When LaMg2AuGa (I4mm) is calculated with r2SCAN, the average volume per atom is 23 Å³ per atom.
When ordered Hf0.5Zr0.5C (P4/mmm) is calculated with r2SCAN, the average phonon frequency of the Hf atoms is 154 cm-1, the average phonon frequency of the Zr atoms is 225 cm-1 and the average phonon frequency of the C atoms is 545 cm-1.
When MgZn2-type ThTc2 is calculated with r2SCAN, the CIE 1976 lightness is 84, the CIE 1976 a* coordinate is 1, the CIE b* is 1 and the C*ab is 1.
We ran r2SCAN on MgBeSi2AsP3 (P1) and found that its calculated density is 2.769 g/cm³, its average nearest-neighbor distance is 2.277 angstrom, its a is 5.403 angstrom, its cell parameter along the b axis is 5.431 angstrom, its length of lattice vector c is 6.473 angstrom and its average distance between As and its 4 nearest neighbours is 2.386 angstrom.
When ScFe4Sn (F-43m) is calculated with r2SCAN + SOC, the orbital magnetic moment of scandium with spins along the a axis is -0.004 μ_B, the orbital magnetic moment of iron with spins along the a axis is 0.044 μ_B and the orbital magnetic moment of tin with spins along the a axis is 0.003 μ_B.
When Eu6PoO12 (R-3) is calculated with r2SCAN, the depth of the other spin channel's band edge below the valence band maximum is 1.25 eV and the opposite-spin CBM relative to the overall CBM is 0.67 eV.
We ran r2SCAN on amorphous molybdenum-germanium (70 at.% Mo and 30 at.% Ge) (remark: a learned potential made the glass; some cells are partly ordered) and found that its harmonic heat capacity at 100 K is 0.171 J/(g K), its harmonic heat capacity at 150 K is 0.220 J/(g K), its harmonic heat capacity at 200 K is 0.243 J/(g K), its harmonic heat capacity at 250 K is 0.256 J/(g K), its harmonic heat capacity at 300 K is 0.263 J/(g K) and its harmonic heat capacity at 400 K is 0.270 J/(g K).
We ran r2SCAN on BaHf12S8 (P21/m) and found that its average volume per atom is 21 Å³ per atom.
We ran r2SCAN on ZrCo5B2 (Immm) and found that its Zr local moment is -0.12 μ_B and its B local moment is -0.08 μ_B.
When La2Ni3Cu (Fmmm) is calculated with r2SCAN, the compression modulus is 86 GPa.
We ran r2SCAN on Tl2BaPaF8 (I-4m2) and found that its formation energy is -3.4 eV/atom.
When GaAl2P2Sb (I-4m2) (-3.6% uniaxial strain along [001]) is calculated with PET-MAD-S 1.6+D3(BJ) (machine-learned potential), the average volume per atom is 23 Å³ per atom.
When Zr2CoCuGe2 (P3m1) is calculated with r2SCAN+rVV10, the calculated density is 7.84 g/cm³, the decomposition energy ΔEd (compound minus competing phases) is 14 meV atom⁻¹, the cohesive energy is 5.54 eV/atom and the DOS(EF) is 0.11 per eV per atom.
When YNb2Fe2 (I4/mmm) is calculated with r2SCAN, the optical dielectric constant (real part, 633 nm) is 6.4 and the imaginary part of the dielectric constant at a wavelength of 633 nm is 26.
When Na2NpPuN4 (P2/m) is calculated with HSE06, the calculated direct gap Eg^dir is 1.39 eV.
When Hf2Se3S3 (Pm) is calculated with r2SCAN and r2SCAN+rVV10 (remark: signs depend on the cell's orientation), the lattice-mediated part of the Pockels coefficient r11 is 0.72 pm/V, the lattice-mediated part of the Pockels coefficient r51 is 0.00 pm/V, the lattice-mediated part of the Pockels coefficient r13 is -0.14 pm/V, the lattice-mediated part of the Pockels coefficient r62 is 0.23 pm/V, the lattice-mediated part of the Pockels coefficient r33 is 0.40 pm/V and the lattice-mediated part of the Pockels coefficient r31 is 0.24 pm/V.
When CrCoIr6 (P-6m2) is calculated with r2SCAN, the CIE 1976 lightness is 85, the CIE 1976 a* coordinate is 0.00, the CIE b* is 0.00 and the C*ab is 0.00.
We ran r2SCAN + SOC on Ba2NbO(PO4)2F (P21) and found that its spin-orbit-induced spin splitting in the valence band is 0.00 meV and its spin-orbit-induced spin splitting in the conduction band is 0.00 meV.
When TaC2 (P6/mmm) (on the lattice of TaB2) is calculated with PET-MAD-S 1.6 (machine-learned potential), the lowest ω_opt(Γ) (< 0 if imaginary) is -561.0 cm-1.
We ran r2SCAN on Sc12CuIn3 (P4/mmm) and found that its net magnetic moment μ is 0.4 Bohr magnetons per atom.
We ran r2SCAN on Nb2RuAl3 (P63/mmc) and found that its C11 is 299 GPa, its C12 is 103 GPa, its C13 is 129 GPa, its C33 is 288 GPa and its C44 is 113 GPa.
We ran r2SCAN on the 193Ir Mössbauer effect in Y3Ir2Ag (P4/mmm) and found that its isomeric shift of iridium referred to Ir metal is 1.57 mm/s.
When Sr2LaCu3O7 (Pmmm) is calculated with r2SCAN, the number of 2p electrons per oxygen atom in filled states is 5.1 and the normalized first moment of the occupied O 2p projected density of states about EF is -2.84 eV.
When La3Pd12Sn (P4/mmm) is calculated with r2SCAN, the shortest Pd–Pd bond length is 2.79 angstrom, the first-neighbor distance r(Pd–Sn) is 2.79 angstrom and the first-neighbor distance r(La–Pd) is 2.95 angstrom.